DFT results

r2SCAN+U run on Ni2Sc2O7 [Fd-3m] finished: mean force-constant self-term for Ni = 560 N/m, mean force-constant self-term for Sc = 190 N/m, mean force-constant self-term for O = 255 N/m